DFT results

Q: What does r2SCAN+rVV10 give for InSe on SiH?
A: The E$_{bind}$ is 7.87 meV/Å², the vertical distance between the layers is 2.717 angstrom and the interface dipole is 0.022 eV.

Task: estimate the r2SCAN+rVV10 result for TaNb2TeIBr3Cl3 (space group Cm).
Answer: enthalpy of formation -1.16 eV per atom

Q: What does r2SCAN with HSE06 band edges give for crystalline HfWC2 on amorphous Al2O3 (remark: a learned potential made the glass; doubtful)?
A: The p-SBH is 4.378 eV.

Q: What does r2SCAN+rVV10 give for BaMgMnTe$_{3}$ (space group Cmcm)?
A: The number of electrons in occupied 5p states per Te atom is 5.2 and the barycentre of the filled part of the Te 5p band referenced to the valence band edge E$_{v}$ is -1.93 eV.